1. B21 W5 (space group P63/m): BLYP unit cell volume (52 atoms) 457.6 Å³
2. AlB3N4 (space group P-6m2): PBE+D3(BJ) unit cell volume (Z = 1) 81.79 Å³
3. ordered Ta0.5Nb0.5N (space group P3m1): PET-MAD-S 1.6 (machine-learned potential) unit cell volume 51.83 Å³, number of atoms in the cell 4
4. V2OsB2 (space group Pmmn): r2SCAN unit cell volume (20 atoms) 199.6 Å³, volume per atom 9.980 Å³